At the HSE06 hybrid DFT level, K3YPu2Te6 [C2/m] shows a theoretical smallest valence-to-conduction band separation at the same k-point of 2.17 eV. At the r2SCAN meta-GGA level, ordered Mg0.5Hg0.5SiP2 [I-4] (at T = 600 K) shows a frequency at which the normalised accumulated lattice thermal conductivity reaches 50% of 36 cm-1 and a frequency at which the normalised accumulated lattice thermal conductivity reaches 90% of 185 cm-1.